Simulation summary

formula, case, functional, transition level above valence band (0/-1) [eV], transition level below conduction band (0/-1) [eV], observed
open-framework Si (Si24), "substitutional Al (Al_Si), Wyckoff position 8f (0, 0.43, 0.16)", hybrid DFT (HSE06), 0.03, 1.00, "Si (Fd-3m): defect level above the valence band = 70.18 meV, or 0.07018 eV (for Al, acceptor, optical ionisation energy), defect level above the valence band = 67 meV (for Al, acceptor, substitutional)"